Simulation summary

- Y5Si3 (P63/mcm): rVV10 volume of the unit cell 397.6 Å³, number of atoms in the cell 16, volume per atom 24.85 Å³
- KBaVS4 (P21/m): DFT-PBE volume of the unit cell 419.7 Å³, number of formula units Z 2
- FeS (P63/mmc): optPBE-vdW volume of the unit cell (Z = 2) 50.23 Å³
- Ho14Mn3As12 (R3): DFT-PBE volume of the unit cell (hexagonal axes, Z = 3) 1934 Å³
- cubic perovskite BaFeO3: r2SCAN+rVV10 volume of the unit cell (Z = 1) 60.50 Å³
- RbAu (Pm-3m): DFT (LDA) volume of the unit cell (Z = 1) 59.00 Å³
- Ti4AuAg (P4/mmm): AM05 volume of the unit cell (Z = 1) 99.45 Å³
- Ru2BH (P63/mmc): DFT-PBEsol volume of the unit cell (Z = 2) 70.88 Å³
- LaRe3Si2 (P6/mmm): DFT-PBEsol volume of the unit cell 102.3 Å³, number of atoms in the cell 6, volume per atom 17.05 Å³
- NaS (P-1): DFT-r2SCAN volume of the unit cell 97.17 Å³, number of atoms in the cell 4, volume per atom 24.29 Å³
- Co8Zn (I4/mmm): DFT-r2SCAN volume of the unit cell (Z = 2) 199.1 Å³
- RuPt2O6 (P-31m): optB88-vdW volume of the unit cell (Z = 1) 106.0 Å³